Calculated properties

We ran r2SCAN+rVV10 on Rb2OsBr4F2 (C2/m) and found that its net moment is 0.00 μB per atom. When Ti5B4C3 (P-3m1) is calculated with r²SCAN, the net moment is 0.00 μB per atom. We ran r²SCAN on GdSc2N3 (P-3m1) (remark: the magnetic order is undecided) and found that its net moment is 1.17 μB per atom. We ran r²SCAN on EuRhIrSi2 (I-4m2) and found that its net moment is 0.00 μB per atom. When Fe3Co3Ni2 (Fmmm) (keeping the Fe3Co3Pd2 lattice) is calculated with r²SCAN (remark: doubtful: it relaxed to a cell whose proportions differ from the given one's by over 8%), the net moment is 2.01 μB per atom. We ran r2SCAN+rVV10 on Tl2RuBrCl5 (Fmm2) and found that its net moment is 0.00 μB per atom. When FePS4 (C2/m) is calculated with rev-vdW-DF2, the net moment is 0.17 μB per atom. We ran LDA on V8GaC4 (C2/m) and found that its net moment is 0.00 μB per atom. We ran HSE on SrTi(PO4)2 (C2/c) and found that its net moment is 0.00 μB per atom. We ran r²SCAN on B2 YIr (Pm-3m) and found that its net moment is 0.00 μB per atom. We ran optB88-vdW on ZrMn2Zn3 (P4/mmm) and found that its net moment is 0.00 μB per atom. We ran HSE on HfTa2Fe3 (P4/mmm) and found that its net moment is 0.37 μB per atom. When VNi6Rh2 (C2/m) is calculated with r²SCAN, the net moment is 0.42 μB per atom. We ran r²SCAN on Hf2Au4ZnIn (P4/mmm) and found that its net moment is 0.00 μB per atom. When Hg2Ni2OF6 (Fd-3m) is calculated with r2SCAN+U, the net moment is 0.00 μB per atom. When C8H8O14P2Sn4 (P2_1/c) is calculated with r2SCAN+rVV10, the net moment is 0.00 μB per atom. When WTe7S16 (R-3m) is calculated with HSE06+D3, the net moment is 0.08 μB per atom. We ran r²SCAN on FeRh3Ga2 (P-3m1) and found that its net moment is 0.73 μB per atom. We ran r²SCAN on NaNi2Si2 (I4/mmm) and found that its net moment is 0.00 μB per atom. When Sc3Al4 (Immm) is calculated with r²SCAN, the net moment is 0.14 μB per atom. When ZnPtO2 (Pbcm) is calculated with r²SCAN, the net moment is 0.00 μB per atom. We ran LDA+U on Sr2FeO4 (I4/mmm) (spins up-down-up-down) and found that its net moment is 0.00 μB per atom. When CrPd6Ru2 (Immm) is calculated with MS-B86bl (remark: doubtful), the net moment is 0.02 μB per atom. We ran r²SCAN on BaCaScGaSnO3 (P4/nmm) and found that its net moment is 0.00 μB per atom. We ran r²SCAN on Li3TbAs2 (P-3m1) (remark: 4f moments left out) and found that its net moment is 0.00 μB per atom. We ran r²SCAN on Na2CuP2O7 (P2_1/c) and found that its net moment is 0.08 μB per atom. When Ca2MnO3Br (P4/nmm) is calculated with r²SCAN (remark: not the ground state), the net moment is 0.57 μB per atom. We ran r2SCAN+rVV10 on NiB12H12 (C2/c) and found that its net moment is 0.08 μB per atom. When YTa7O19 (P-6c2) is calculated with r²SCAN, the net moment is 0.00 μB per atom. We ran r2SCAN+U on SrPbMn2Si2O9 (Pca2_1) and found that its net moment is 0.00 μB per atom. We ran GGA-PBEsol on a (100)-oriented film of Fe3Ir8 (≈8-Å-thick layer, film plane {510} in the underlying cubic frame, outermost Ir exchanged for Pt) and found that its net moment is 0.72 μB per atom. When Co5Pd (P-3m1) is calculated with N12, the net moment is 1.38 μB per atom.